TiAs2 (titanium diarsenide) in Pnnm by DFT (PBEsol) -> density of states N(E) averaged over approximately EF ± 0.4 eV 0.291 states/eV per atom
TiMoS3Se in P3m1 by r²SCAN+D3(BJ) (remark: doubtful: the average over energy may be far from the value at the Fermi level itself, and can even change the other way) -> density of states N(E) averaged over approximately EF ± 0.4 eV 0.161 states/eV per atom
GeSi3C3Sn in R3m by DFT (PBEsol) -> density of states N(E) averaged over approximately EF ± 0.4 eV 0.136 states/eV per atom
YPbS2 in P4/mmm by DFT (PBEsol) -> density of states N(E) averaged over approximately EF ± 0.4 eV 0.436 states/eV per atom, max. Γ phonon freq. (computed cell) 208.8 cm⁻¹, mixing energy relative to YS and PbS in the Fm-3m structure 143.9 meV per atom
cubic zirconium(III) nitride by DFT (PBE) -> density of states N(E) averaged over approximately EF ± 0.4 eV 0.320 states/eV per atom
ReO3 (rhenium(VI) oxide) in P6_322 by DFT (r2SCAN) -> density of states N(E) averaged over approximately EF ± 0.4 eV 0.256 states/eV per atom, energy per atom referenced to the Pm-3m structure 72.28 meV per atom
TiPdGe (titanium palladium germanide) in P-62m by MS2 -> density of states N(E) averaged over approximately EF ± 0.4 eV 0.596 states/eV per atom
Ti4CN in I-4m2 by DFT (PBEsol) -> density of states N(E) averaged over approximately EF ± 0.4 eV 0.587 states/eV per atom
ZrInN2 (zirconium indium nitride) in P4/nmm, superlattice, 2/2 stacking by WC -> density of states N(E) averaged over approximately EF ± 0.4 eV 0.199 states/eV per atom
Ag in Fm-3m by SCAN -> density of states N(E) averaged over approximately EF ± 0.4 eV 0.281 states/eV per atom
MgAgSb (magnesium silver antimonide) in F-43m by DFT-LDA -> density of states N(E) averaged over approximately EF ± 0.4 eV 0.154 states/eV per atom
Co2Si-type dinickel germanide, under biaxial strain of -3% in the (100) plane by DFT (r2SCAN) -> density of states N(E) averaged over approximately EF ± 0.4 eV 0.406 states/eV per atom
α-titanium in P6_3/mmc by DFT (PBE) -> density of states N(E) averaged over approximately EF ± 0.4 eV 1.196 states/eV per atom
TiNbN2 (titanium niobium nitride) in I4_1/amd by optB86b-vdW -> density of states N(E) averaged over approximately EF ± 0.4 eV 0.462 states/eV per atom
HfNb3O8 (hafnium niobium oxide) in C222, lattice parameters set to HfTi3O8 values by LAK -> density of states N(E) averaged over approximately EF ± 0.4 eV 0.650 states/eV per atom
intermetallic AgZr2 in Cmcm by DFT (PBEsol) -> density of states N(E) averaged over approximately EF ± 0.4 eV 1.131 states/eV per atom